First-principles data

Formula & Space group & Case & Theory & Theoretical E$_{g}$ [eV] \\
\hline
CdSiAs0.75P1.25 & I-42d & random alloy & HSE06 & 1.85 \\
orthorhombic WReS$_{4}$ & Pmmn & two-dimensional crystal, 3 layers & HSEsol & 0.00 \\
tetragonal ZnSb$_{2}$ & P4$_{3}$2$_{1}$2 & - & r²SCAN+rVV10 & 0.98 \\
rhombohedral Sr$_{2}$EuBiO$_{6}$ & R-3 & - & HSE06 & 3.34 \\
hexagonal ScFe$_{3}$Ge$_{2}$ & P6/mmm & - & r²SCAN & 0.00 \\
W5Mo & P4/mmm & - & r²SCAN-L & 0.00 \\
CoScCl6 & C2 & - & HSE06 & 3.42 \\
hexagonal CaCdOS & P6$_{3}$mc & +0.5% uniaxial strain along [0001] & HSE06 & 2.81 \\